Computed values

CaSbO3 (C2/m, #12); PBEsol; volume of the conventional unit cell 269.8 Å³; number of atoms in the cell 20; volume per atom 13.49 Å³
L11 NiCu; EAM (force field); volume of the conventional unit cell (hexagonal axes) 67.95 Å³; number of atoms in the cell 6; volume per atom 11.33 Å³
PdPtGeSi (Pm, #6); PET-OMAD-S (machine-learned potential); volume of the conventional unit cell (Z = 2) 122.8 Å³
Cd2SSe (P3m1); PET-MAD-S 1.6 (machine-learned potential); volume of the conventional unit cell 432.5 Å³; number of formula units Z 4
Zr3Ti5Co2Ag6 (I4mm, #107); r2SCAN; volume of the conventional unit cell 555.7 Å³; number of formula units Z 2; volume per atom 17.37 Å³
RbSrF3 (R3c, #161); r2SCAN; volume of the conventional unit cell (hexagonal axes) 611.4 Å³; number of formula units Z 6
HfZrAg2 (P4mm, #99); MACE-MPA-0 (machine-learned potential) (remark: doubtful: it relaxed to a cell whose proportions differ from the given one's by over 8%); volume of the conventional unit cell 79.21 Å³; number of formula units Z 1; volume per atom 19.80 Å³
Gd2La5Pt16 (I-42m); PBE+U; volume of the conventional unit cell 950.8 Å³; number of formula units Z 2; volume per atom 20.67 Å³
LiCdAlTe3 (Cm); HSE06; volume of the conventional unit cell 379.0 Å³; number of formula units Z 2
cubic CaZrO3 (Pm-3m); revPBE; volume of the conventional unit cell 71.95 Å³; number of formula units Z 1; volume per atom 14.39 Å³
HfNi2Cu (I4/mmm); r2SCAN; volume of the conventional unit cell (8 atoms) 104.2 Å³
Sc2MnPt9 (P4/mmm); r2SCAN; volume of the conventional unit cell (Z = 1) 185.9 Å³; volume per atom 15.49 Å³
FeTaF6 (Fm-3m, #225); r2SCAN; volume of the conventional unit cell 517.8 Å³; number of formula units Z 4
WHfSe4 (P3m1, #156); rVV10; volume of the conventional unit cell (Z = 1) 142.4 Å³
Mn6Co6Ga3Ge (R3m, #160); r2SCAN; volume of the conventional unit cell (hexagonal axes, 48 atoms) 579.4 Å³
ordered InP0.5As0.5 (P21/m, #11); LDA; volume of the conventional unit cell (8 atoms) 208.7 Å³